DFT results

When GeVI4 (space group C2/m, no. 12) is calculated with r2SCAN+U+rVV10, the electron effective mass is 0.47 electron masses. When YNbO4 (space group I4_1/amd, no. 141) is calculated with r2SCAN, the electron effective mass is 1.10 electron masses. When ordered Ga0.8Al0.2N (space group I-4, no. 82) is calculated with r2SCAN, the electron effective mass is 0.21 electron masses. We ran LDA on CsInBr3 (space group R-3, no. 148) and found that its electron effective mass is 0.23 electron masses. When Ba2MnTeSe2 (space group Pnma, no. 62) is calculated with r2SCAN+rVV10, the electron effective mass is 0.64 electron masses. We ran r2SCAN+rVV10 on RbCeSeS (space group R3m, no. 160) and found that its electron effective mass is 12.00 electron masses. When C2H12N2O7P2 (space group P-1, no. 2) is calculated with r2SCAN+rVV10, the electron effective mass is 0.76 electron masses. When Cs2Sc2ZrSe6 (space group C2/m, no. 12) is calculated with r2SCAN+rVV10, the electron effective mass is 0.74 electron masses. We ran r2SCAN+U on FeAs3O9 (space group Cc, no. 9) and found that its electron effective mass is 32.00 electron masses. When Na2MnZr2Te6 (space group C2/m) is calculated with r2SCAN+rVV10, the electron effective mass is 0.83 electron masses. We ran r2SCAN on RaEuHfZrO6 (space group F-43m) and found that its electron effective mass is 0.51 electron masses. We ran r2SCAN+rVV10 on SnGeSeTe (space group P2_1/m, no. 11) and found that its electron effective mass is 0.22 electron masses. We ran r2SCAN on BaGeF4 (space group Amm2) and found that its electron effective mass is 0.66 electron masses. We ran r2SCAN+rVV10 on C4H12O14P2Zn (space group P-1, no. 2) and found that its electron effective mass is 3.10 electron masses. When Na2Ag2NpSe4 (space group C2/m, no. 12) is calculated with r2SCAN, the electron effective mass is 6.10 electron masses. When Ta2O3(TeO3)2 (space group P2_1/c, no. 14) is calculated with r2SCAN, the electron effective mass is 2.50 electron masses.